According to r²SCAN, Ti5TaFe6 (Cmmm) has a plasma energy of 3.92 eV, a √⟨v_F²⟩ of 3.85 ×10⁵ m/s, a ρ_0 × λ of 13.5 ×10⁻¹⁶ Ω m², a ħω_p,min of 3.84 eV, a largest intraband plasma frequency of 4.00 eV and a ρλ product along the best axis of 13.1 ×10⁻¹⁶ Ω m².
According to r²SCAN, Nb2N3 (Pnma) has a plasma energy of 2.62 eV, a √⟨v_F²⟩ of 3.35 ×10⁵ m/s, a ρ_0 × λ of 25.2 ×10⁻¹⁶ Ω m², a ħω_p,min of 1.68 eV, a largest intraband plasma frequency of 3.54 eV and a ρλ product along the best axis of 13.8 ×10⁻¹⁶ Ω m².